First-principles data

compound  symmetry  case  method  remark  result
LaY₂Ga₄  Immm  -  r²SCAN  -  C44 47.2 GPa; C55 52.5 GPa; C66 63.3 GPa
Sc₂CuGa  P4/mmm  -  r²SCAN  -  density 5.174 g/cm^3; ⟨d_NN⟩ 2.855 Å; cell parameter a 4.651 Å; lattice constant c 3.312 Å; average Cu-site bond length (8 nearest neighbors) 2.855 Å
Si(110) covered by TaSi₂, with Hf segregated at the interface  -  -  r2SCAN with HSE06 band edges  this method failed its lab check  Φ_Bn 0.50 eV; Φ_Bp 0.62 eV
LaOs₂Si₂  I4/mmm  -  PBEsol with spin–orbit coupling  -  phonon energy at which the cumulative resistivity at 77 K reaches 50% of its total 13 meV
CaAuLi  Imm2  -  r²SCAN  -  lowest optical-branch frequency at the BZ center (negative for an imaginary mode) 52.66 1/cm
SrCaHf₂O₆  I-42m  -  PBEsol  -  atomic volume 13.1 A^3/atom
Rb2AgBrCl3  Amm2  -  HSE06  -  calculated band gap 1.53 eV
Mg2TaN3  C2/c  -  PBEsol  -  calculated minimum vertical band gap 2.312 eV
CaIn₂Sn₂  Cmcm  -  r²SCAN  -  average Bader volume of Ca 14.7 Å3; average Bader volume of In 26.9 Å3; average Bader volume of Sn 32.0 Å3
BaIr₂Ru  R3m  lattice parameters set to BaIr₂Ni values  PBEsol  -  lowest optical-branch frequency at the BZ center (negative for an imaginary mode) 53.18 1/cm
AuInO₂  P6₃/mmc  -  HSE06  -  calculated band gap 1.06 eV
InGa₂N₃  Cmc2₁  N_In defect, in equilibrium with the competing phases the host would decompose into  r2SCAN with HSE06 band edges  -  E_f(q = +1, E_F = E_VBM) 6.16 eV; E_f(q = 0, E_F = E_VBM) 6.46 eV; E_f(q = -1, E_F = E_VBM) 9.03 eV
β-Mg₂V₂O₇  -  Mo_V defect, Wyck. 2i, x/a = 0.46, y/b = 0.15, z/c = 0.36  HSE06  further charges may be stable  full width at half maximum of the emission band at 300 K for hole capture at charge 0 0.73 eV
Sn2CGe  P3m1  -  PET-MAD-S 1.6 (machine-learned potential)  -  lowest optical-branch frequency at the BZ center (negative for an imaginary mode) 26.85 1/cm
Ag2Cr2SiS6  C2/m  -  r²SCAN  -  largest sphere-integrated spin magnetisation 2.67 μB
SrAg₂Al₁₀  Fmmm  -  r²SCAN  -  EFG tensor eigenvalue V_zz for Sr -0.42 ×10²¹ V/m²; η_Q(Sr) 0.88; Sr quadrupolar coupling magnitude 3.08 MHz; max. NQR freq. (Sr) 0.480 MHz; EFG tensor eigenvalue V_zz for Ag -3.97 ×10²¹ V/m²; η_Q(Ag) 0.53
Na₃Tm₂InSe₆  C2/m  Hᵢ defect  r2SCAN+rVV10 with HSE06 band edges  -  zero-phonon line for hole capture in charge state -1 1.51 eV
Ca8Ag2Ga  C2/m  -  r²SCAN  -  bulk modulus B 26 GPa
BaCaO2  Pnma  La on Ca's site  r2SCAN with HSE06 band edges  further charges may be stable  no. of unpaired e⁻ (charge +1) 0.00; no. of unpaired e⁻ (charge 0) 1
Y2W3O12  Pba2  -  r²SCAN  -  aa component of the lattice thermal conductivity tensor at 300 K (BTE with r2SCAN force constants) 1.00 W m⁻¹ K⁻¹; BTE-calculated b-direction phonon thermal conductivity κ_ph at 300 K in r2SCAN 1.06 W m⁻¹ K⁻¹; phonon thermal conductivity along the c axis at 300 K from r2SCAN Boltzmann transport calculations 0.87 W m⁻¹ K⁻¹; mean free path above which phonons carry half of the heat at 300 K (Boltzmann transport, r²SCAN) 18.3 nm; isotropic average of the lattice thermal conductivity tensor at 300 K without isotopic disorder (phonon Boltzmann equation, r2SCAN meta-GGA) 0.98 W m⁻¹ K⁻¹; r2SCAN BTE 4ph share of heat-carrying phonon scattering at T = 300 K 34.5 %
Sc4Ag2CuAl  R-3m  -  PET-OMat-S (machine-learned potential)  without LO-TO splitting  top zone-centre optical mode 273 1/cm
Cs₂CaCd₂S₄  C2/m  lattice parameters set to Cs₂CaCd₂Se₄ values  GW (G₀W₀@r2SCAN)  -  calculated band gap 3.35 eV
GaSe2  P1  -  r2SCAN+rVV10 and r2SCAN  signs depend on the cell's orientation  piezoelectric coefficient e21 0.33 C/m²; piezoelectric coefficient e22 0.96 C/m²; piezoelectric coefficient e23 0.24 C/m²; piezoelectric coefficient e24 -0.32 C/m²; piezoelectric coefficient e25 -0.22 C/m²; piezoelectric coefficient e26 0.25 C/m²
Li18AuTa17O36  P3m1  -  r²SCAN  -  modulus of rigidity (G) 95 GPa; Young's modulus E 239 GPa
Fe4AlSi3  P4/mmm  -  r²SCAN  -  atomic volume 10.4 A^3/atom
Y₄RhGa  C2/c  -  r²SCAN  -  C46 -1.2 GPa
Ge/AlAsSb (Sb content 6.25%) (substrate: Ge(110))  -  -  HSE06 with spin–orbit coupling  -  ΔE_v (Ge relative to AlAs₀.₉₃₇₅Sb₀.₀₆₂₅) 1.080 eV; calculated bandgap of Ge 0.716 eV; calculated bandgap of AlAs₀.₉₃₇₅Sb₀.₀₆₂₅ 1.763 eV
FePt₄CuGa₂  P4/mmm  -  r²SCAN  -  μ_0M_s 0.36 T; spin polarization at the Fermi level -24 %
Nb₂Ir₂SiGe  P-6m2  -  LDA  -  N(E) within ~0.4 eV of E_F 0.355 states/eV per atom
Rb₂NaLiZn₂O₄  Cm  -  MACE-MPA-0 (machine-learned potential)  -  G_H 21.44 GPa; Hill Young's modulus E_H 54.39 GPa; largest normal-mode wavenumber at the simulation cell's Brillouin-zone center 579.9 1/cm; ν_H 0.269; isotropic aggregate V_P 4.071 km s⁻¹; transverse elastic wave velocity in the polycrystal 2.290 km s⁻¹
Ru₃Pt₂Ni  P4/mmm  biaxially strained by -0.75% in the (100) plane  HSE06  -  lowest optical-branch frequency at the BZ center (negative for an imaginary mode) 94.08 1/cm
La2Ir3AgAs4  P-4m2  -  r²SCAN  -  atomic volume 19.4 A^3/atom